r²SCAN gives MoIrBe intermetallic in Pnma a shear modulus of 122 GPa and a Young's modulus of 315 GPa.

r²SCAN predicts that GdPt$_2$ intermetallic in P6$_3$/mmc has a shear modulus of 49 GPa and a Young's modulus of 135 GPa.

r²SCAN gives Lu2TiAl3 in R-3m a shear modulus of 69 GPa and a Young's modulus of 165 GPa.

r²SCAN+rVV10 predicts that chalcopyrite AgAlSe2 in I-42d has a shear modulus of 16 GPa and a Young's modulus of 44 GPa.